{"compound": "Sc2Nb2SnC3", "space_group": "P6_3/mmc", "method": "r²SCAN", "phonon-limited resistivity at 300 K along the best direction in r2SCAN [μΩ cm]": 19.81, "ratio of the highest to the lowest resistivity by direction in r2SCAN": 3.47, "phonon-limited resistivity at 77 K by Ziman's formula in r2SCAN [μΩ cm]": 3.39, "rise of the phonon-limited resistivity with temperature at 300 K in r2SCAN [% per K]": 0.406, "Drude lifetime of the electrons at 300 K in r2SCAN [fs]": 11.9, "plasma energy in r2SCAN [eV]": 3.98}
{"compound": "V2Mo", "space_group": "P-3m1", "method": "r²SCAN", "phonon-limited resistivity at 300 K along the best direction in r2SCAN [μΩ cm]": 16.57, "ratio of the highest to the lowest resistivity by direction in r2SCAN": 1.18, "phonon-limited resistivity at 77 K by Ziman's formula in r2SCAN [μΩ cm]": 1.72, "rise of the phonon-limited resistivity with temperature at 300 K in r2SCAN [% per K]": 0.390, "Drude lifetime of the electrons at 300 K in r2SCAN [fs]": 8.2, "plasma energy in r2SCAN [eV]": 5.85}